We ran DFT-PBEsol on MnPdTe (No. 160) and found that its cell volume (hexagonal axes, 9 atoms) is 180.4 Å³. We ran optB86b-vdW on BaO6Os2 (No. 162) and found that its cell volume (9 atoms) is 136.2 Å³. We ran DFT-HSE06 on wurtzite AlP (P63mc) and found that its cell volume (4 atoms) is 82.20 Å³. When HgBi2 (P-3m1) is calculated with DFT-r2SCAN, the cell volume (3 atoms) is 101.8 Å³. When O5SSr2 (No. 5) is calculated with MS1, the cell volume (16 atoms) is 254.9 Å³. When Al2In2N3Sb (No. 25) is calculated with TM, the cell volume is 139.1 Å³ and the number of atoms in the cell is 8. We ran SevenNet-l3i5 (machine-learned potential) on C3Hf2V (No. 164) and found that its cell volume (6 atoms) is 68.28 Å³. We ran PW91 on Cd3Ga3K2 (No. 160) and found that its cell volume (hexagonal axes, 24 atoms) is 618.0 Å³. When SrFeO6I (P312) is calculated with DFT-r2SCAN (remark: not the ground state), the cell volume (Z = 1) is 125.4 Å³. When beta-MnS is calculated with revTPSS, the cell volume is 165.1 Å³ and the number of formula units Z is 4. We ran DFT-HSE06 on Al5AsN2Sb2 (No. 160) (remark: doubtful: it relaxed to a cell whose proportions differ from the given one's by over 8%) and found that its cell volume (hexagonal axes, 30 atoms) is 581.9 Å³. When SSeSn2Te2 (No. 6) is calculated with PET-MAD-S 1.6 (machine-learned potential), the cell volume is 177.6 Å³, the number of formula units Z is 1 and the volume per atom is 29.60 Å³. We ran DFT-r2SCAN on Sr3MgIr8 (R3m) and found that its cell volume (hexagonal axes, 36 atoms) is 661.7 Å³. We ran DFT-r2SCAN on MgMn3N (No. 221) and found that its cell volume (5 atoms) is 64.90 Å³. We ran BLYP on Co2GaLiO4 (No. 121) (remark: not the ground state) and found that its cell volume (Z = 2) is 193.1 Å³. We ran DFT-r2SCAN on Cu3F12HgRb4 (No. 229) and found that its cell volume (Z = 2) is 588.4 Å³. When AlAu3 (No. 187) is calculated with DFT-HSE06, the cell volume (4 atoms) is 68.26 Å³. When FeMnPt6 (No. 123) is calculated with PET-OMat-S (machine-learned potential), the cell volume (Z = 1) is 120.2 Å³. We ran BEEF-vdW on NbRh (No. 123) and found that its cell volume is 32.04 Å³, its number of atoms in the cell is 2 and its volume per atom is 16.02 Å³. We ran DFT (LDA) on AsGaInP (No. 6) and found that its cell volume is 186.5 Å³ and its number of formula units Z is 2. When CuPt (No. 227) is calculated with DFT-r2SCAN, the cell volume is 438.1 Å³, the number of atoms in the cell is 32 and the volume per atom is 13.69 Å³. When Fe4ScSi2 (No. 58) is calculated with DFT-r2SCAN, the cell volume (Z = 2) is 184.5 Å³. When Al2PAs (Pmn21) is calculated with PET-OMat-S (machine-learned potential), the cell volume is 177.2 Å³ and the number of formula units Z is 2. We ran DFT-r2SCAN on C2K2O5 (No. 38) and found that its cell volume is 260.8 Å³, its number of atoms in the cell is 18 and its volume per atom is 14.49 Å³.